Simulation summary

At the DFT-PBEsol level, triclinic BaCaGe₄Se₁₀ (P1) shows a cell volume of 426.6 Å³, a number of formula units Z of 1 and a volume per atom of 26.66 Å³. According to r2SCAN+rVV10, tetragonal ZrTiMo (I4mm) has a cell volume of 109.7 Å³, a number of atoms in the cell of 6 and a volume per atom of 18.28 Å³. According to HSE06+D3(BJ), monoclinic Sb₂O₂Se (P2₁/m) has a cell volume of 209.6 Å³, a number of atoms in the cell of 10 and a volume per atom of 20.96 Å³. According to EAM (force field), orthorhombic PdNi₂ (Immm) has a cell volume (Z = 2) of 74.47 Å³ and a volume per atom of 12.41 Å³. At the r2SCAN+D4 level, monoclinic BiSbTeS₂ (P2₁/c) shows a cell volume of 575.0 Å³, a number of atoms in the cell of 20 and a volume per atom of 28.75 Å³. At the PBE+U level, dwornikite (NiSO₄·H₂O) shows a cell volume of 364.0 Å³ and a number of atoms in the cell of 36. At the DFT-r2SCAN level, Ra6Bi2O11 (C2/c) shows a cell volume (76 atoms) of 1508 Å³ and a volume per atom of 19.84 Å³. At the DFT-PBE level, hexagonal LaIr₃Si₂ (P6/mmm) shows a cell volume of 102.2 Å³ and a number of formula units Z of 1. At the DFT-r2SCAN level, rhombohedral Ti₃NH₄ (R-3m) shows a cell volume (hexagonal axes, 48 atoms) of 367.7 Å³. At the DFT-r2SCAN level, Ni3Pd5Te (Amm2) shows a cell volume of 272.7 Å³ and a number of formula units Z of 2. According to r2SCAN+rVV10, hexagonal Li₂ReI₆ (P-62m) has a cell volume of 571.0 Å³, a number of formula units Z of 2 and a volume per atom of 31.72 Å³. According to DFT-r2SCAN, rhombohedral PdPt₆ (R-3m) has a cell volume (hexagonal axes, Z = 3) of 324.1 Å³ and a volume per atom of 15.44 Å³. At the DFT-PBE level, monoclinic S (C2/m) (remark: doubtful) shows a cell volume of 119.6 Å³, a number of atoms in the cell of 6 and a volume per atom of 19.93 Å³. At the DFT-PBEsol level, hexagonal WO₃ (P6/mmm) shows a cell volume of 179.7 Å³, a number of atoms in the cell of 12 and a volume per atom of 14.97 Å³. According to DFT-r2SCAN, orthorhombic K₂LiTa₃O₉ (Cmmm) has a cell volume of 751.8 Å³, a number of formula units Z of 4 and a volume per atom of 12.53 Å³. At the PET-MAD-S 1.6 (machine-learned potential) level, tetragonal PdF₄ (I4₁md) shows a cell volume of 253.2 Å³ and a number of formula units Z of 4. At the LAK level, cubic LaPd₃B (Pm-3m) shows a cell volume of 89.76 Å³ and a number of formula units Z of 1. According to r2SCAN+rVV10, monoclinic Ge₅Te₃ (P2₁/m) has a cell volume of 432.8 Å³, a number of atoms in the cell of 16 and a volume per atom of 27.05 Å³. At the DFT-PBEsol level, tetragonal PtPdSi (P4/nmm) shows a cell volume of 88.65 Å³ and a number of formula units Z of 2. According to DFT (LDA), trigonal B₃P₂As (P3m1) has a cell volume (Z = 1) of 71.59 Å³. According to r2SCAN+D3(BJ), monoclinic Sb₂Se₂BrCl (Cm) has a cell volume of 698.9 Å³, a number of formula units Z of 4 and a volume per atom of 29.12 Å³. At the DFT-r2SCAN level, tetragonal Cu₂ICl (I-42d) shows a cell volume of 369.1 Å³, a number of formula units Z of 4 and a volume per atom of 23.07 Å³. According to DFT-r2SCAN, orthorhombic BaZn₄O₅ (Pmn2₁) has a cell volume of 526.8 Å³, a number of formula units Z of 4 and a volume per atom of 13.17 Å³. At the HSEsol level, Ti2Pt3 (C2/m) shows a cell volume of 148.9 Å³ and a number of atoms in the cell of 10.